Q: What does r²SCAN+rVV10 give for orthorhombic InCrS3 (space group Cmc21)?
A: The magnetic moment per formula unit is 0.00 μB.

Q: What does r2SCAN meta-GGA give for double perovskite La2MgRhO6?
A: The magnetic moment per formula unit is 1.0 μB.

Task: estimate the PBE+U result for SrCa4Fe2O8 (space group I4/mmm).
Answer: magnetic moment per formula unit 0.00 μB

Q: What does r2SCAN meta-GGA give for monoclinic CuAlTeS (space group Cc)?
A: The magnetic moment per formula unit is 0.00 μB.